Sn3Ir5Ru3Ta8Li3Ge5 (R3m) by TASK => calculated offset of the lowest direct gap above the band gap from the TASK meta-GGA 0.00 eV